DFT results

compound & space group & method & result \\
\hline
LaBi2O4I & P4/mmm & r2SCAN shifted to the HSE06 gap & refractive index at 589 nm (across c) 2.67; refractive index at 589 nm (along c) 2.45 \\
La6Al2GeS14 & P3 & r2SCAN shifted to the HSE06 gap & refractive index at 589 nm (across c) 2.64; refractive index at 589 nm (along c) 2.59 \\
C6H4N4S & Pbcn & r2SCAN+rVV10 shifted to the HSE06 gap & refractive index at 589 nm (along a) 1.67; refractive index at 589 nm (along b) 2.42; refractive index at 589 nm (along c) 1.98 \\
Ca3LaRhO6 & R-3c & r2SCAN shifted to the HSE06 gap & refractive index at 589 nm (across c) 2.12; refractive index at 589 nm (along c) 2.22 \\
Tl2PaI4Br2 & C2/m & r2SCAN+rVV10 shifted to the HSE06 gap & refractive index at 589 nm (at 25° from a) 2.06; refractive index at 589 nm (along b) 2.10; refractive index at 589 nm (at 12° from c) 2.13 \\
RbFe(SeO4)2 & P321 & r2SCAN+U shifted to the HSE06 gap & refractive index at 589 nm (across c) 1.78; refractive index at 589 nm (along c) 1.81 \\
Ag3Mg2RuO6 & C2/m & r2SCAN shifted to the HSE06 gap & refractive index at 589 nm (at 9° from a) 2.82; refractive index at 589 nm (along b) 3.03; refractive index at 589 nm (nearly perpendicular to the ab plane) 3.50 \\
KHC3O2 & P21/c & r2SCAN shifted to the HSE06 gap & refractive index at 589 nm (at 19° from a) 1.64; refractive index at 589 nm (along b) 1.91; refractive index at 589 nm (at 32° from c) 2.29 \\
CuGa5Te8 & P-42m & r2SCAN+rVV10 shifted to the HSE06 gap & refractive index at 589 nm (across c) 3.42; refractive index at 589 nm (along c) 3.97 \\
RbCu2VS4 & Ama2 & r2SCAN shifted to the HSE06 gap & refractive index at 589 nm (along a) 2.72; refractive index at 589 nm (along b) 2.71; refractive index at 589 nm (along c) 2.94 \\
Rb2KPaO4 & P2/m & r2SCAN shifted to the HSE06 gap & refractive index at 589 nm (at 54° from a) 1.75; refractive index at 589 nm (along b) 1.82; refractive index at 589 nm (at 33° from c) 1.87 \\
Ag5(BF4)2F4 & P-1 & r2SCAN shifted to the HSE06 gap & refractive index at 589 nm (at 40° from a) 1.78; refractive index at 589 nm (at 17° from b) 2.16; refractive index at 589 nm (at 23° from c) 2.38 \\
NaLiCu2I4 & I-42m & r2SCAN+rVV10 shifted to the HSE06 gap & refractive index at 589 nm (across c) 2.06; refractive index at 589 nm (along c) 2.01 \\
Ba3AlSe4Cl & Pnma & r2SCAN+rVV10 shifted to the HSE06 gap & refractive index at 589 nm (along a) 2.28; refractive index at 589 nm (along b) 2.31; refractive index at 589 nm (along c) 2.26 \\
Y2ScIn3Se6 & C2/m & r2SCAN+rVV10 shifted to the HSE06 gap & refractive index at 589 nm (along a) 3.41; refractive index at 589 nm (along b) 3.41; refractive index at 589 nm (perpendicular to the ab plane) 3.95 \\
KThO(AsO4) & C2/c & r2SCAN shifted to the HSE06 gap & refractive index at 589 nm (nearly perpendicular to the bc plane) 1.70; refractive index at 589 nm (along b) 1.72; refractive index at 589 nm (at 5° from c) 1.77 \\
SrLaNiRuO6 & Pc & r2SCAN+U shifted to the HSE06 gap & refractive index at 589 nm (at 14° from c) 2.53; refractive index at 589 nm (at 21° from a) 2.54; refractive index at 589 nm (along b) 2.57 \\
Na2Sn(PO4)2 & P-3 & r2SCAN shifted to the HSE06 gap & refractive index at 589 nm (across c) 1.58; refractive index at 589 nm (along c) 1.60 \\
Li4FePdO6 & C2 & r2SCAN+U shifted to the HSE06 gap & refractive index at 589 nm (at 39° from c) 2.17; refractive index at 589 nm (along b) 2.69; refractive index at 589 nm (at 20° from a) 2.90 \\
KNbWO6 & Ima2 & r2SCAN shifted to the HSE06 gap & refractive index at 589 nm (along a) 2.16; refractive index at 589 nm (along b) 2.12; refractive index at 589 nm (along c) 2.03 \\
C18H36La2O18S6 & P-1 & r2SCAN+rVV10 shifted to the HSE06 gap & refractive index at 589 nm (at 32° from a) 1.64; refractive index at 589 nm (at 12° from b) 1.75; refractive index at 589 nm (at 14° from c) 1.77 \\
nickel ultraphosphate (NiP4O11) & P2_1/c & r2SCAN+U shifted to the HSE06 gap & refractive index at 589 nm (at 57° from c) 1.59; refractive index at 589 nm (along b) 1.59; refractive index at 589 nm (at 23° from a) 1.60 \\
MnTaO3F & P-1 & r2SCAN+U shifted to the HSE06 gap & refractive index at 589 nm (nearly perpendicular to the ac plane) 1.88; refractive index at 589 nm (along a) 1.91; refractive index at 589 nm (at 6° from c) 2.03 \\
HgCdSeS & R3m & r2SCAN+rVV10 shifted to the HSE06 gap & refractive index at 589 nm (across c) 2.76; refractive index at 589 nm (along c) 2.78 \\